Calculated properties

formula  space group  method  DOS at E_F [per eV per atom]
Ba8Sn2P  C2/m  r²SCAN  0.39
Ba2HfNbN4  P4mm, tetragonal  r²SCAN  0.49
EuY2Cu2Al7  R-3m, rhombohedral  r²SCAN  0.50
SrIn4Ge2  Cmmm, orthorhombic  r²SCAN  0.45
SrCa2Cu  Cmcm, orthorhombic  r²SCAN  0.92
CaLaRhPd  Amm2, orthorhombic  r²SCAN  0.17
Y4In3Al  P4/mmm, tetragonal  r²SCAN  0.42
La10Ga3Sb3  P-62m, hexagonal  r²SCAN  0.85